Compound & Symmetry & Method & Result \\
\hline
Cr$_2$FeRhN & Pmm2 & r²SCAN & conventional cell volume (5 atoms) 59.00 Å³ \\
LiHfIrSn & F$\bar{4}$3m & vdW-DF-cx & unit cell volume (Z = 4) 265.4 Å³; volume per atom 16.59 Å³ \\
HgGaCl4 & P-1 & PET-MAD-S 1.6+D3(BJ) (machine-learned potential) & cell volume (Z = 2) 322.4 Å³ \\
BeCo$_2$Si & P4/mmm & r2SCAN+rVV10 & unit cell volume (4 atoms) 37.25 Å³ \\
Sn3N2P2 & P21/m & GGA-PBEsol & unit-cell volume 298.9 Å³; number of formula units Z 2 \\
Na2H6SeSO10 & P1 & LDA & cell volume V (20 atoms) 206.7 Å³ \\
Eu2HgO4 & C2/m & r²SCAN & volume of the unit cell 260.4 Å³; number of atoms in the cell 14; volume per atom 18.60 Å³ \\
TaNbNi$_6$ & Cmmm & BEEF-vdW & unit-cell volume 200.2 Å³; number of formula units Z 2 \\
α-Rb$_2$Te & - & GGA-PBEsol & unit-cell volume 537.5 Å³; number of atoms in the cell 12; volume per atom 44.79 Å³ \\
Ca$_3$Cu$_2$Ga & P4/mmm & HSE & volume of the conventional unit cell (6 atoms) 144.6 Å³ \\
AgIn5 & P-62m & r²SCAN & unit cell volume (6 atoms) 147.3 Å³ \\
ordered MgS$_{0.5}$Se$_{0.5}$ & Pmn2$_1$ & HSEsol & unit-cell volume (8 atoms) 191.6 Å³; volume per atom 23.95 Å³ \\